Calculated properties

Au5In2Pd (space group Pbam); r2SCAN; elastic constant C44: 25.5 GPa; elastic constant C55: 26.6 GPa; elastic constant C66: 13.1 GPa
Rb3GdI6 (space group C2); r²SCAN+rVV10; total magnetic moment per atom: 0.7 μB/atom
NpOSe (space group P4/nmm); r2SCAN; elastic constant C11: 222 GPa; elastic constant C12: 78.2 GPa; elastic constant C13: 79.6 GPa; elastic constant C33: 143 GPa; elastic constant C44: 69.8 GPa; elastic constant C66: 84.1 GPa
AuNNi3 (space group P6_3/mmc); r2SCAN; shear modulus of elasticity: 56 GPa; Young's modulus: 154 GPa
Se4Sn3 (space group C2/m), (001) face, 6.2 Å thin film; HSE06 (remark: doubtful: it includes the strain energy of another functional's geometry); surface energy: 0.3 J m-2
CuLa4Pd (space group P4/mcc); r2SCAN; shear modulus of elasticity: 10.2 GPa; Young's modulus: 28.5 GPa; Poisson ratio (ν): 0.39; crystallographic density D_x: 6.90 g/cm^3; bulk modulus of elasticity: 42.5 GPa; A_U: 0.62
NaCmMo2O8 (space group I-4); r2SCAN; separation of the two highest valence bands in the VBM spin channel: 0.13 eV
Y2Cr2C3 (space group C2/m), (100) surface, ending in half a plane of C over Y; r2SCAN; surface energy: 2.0 J m-2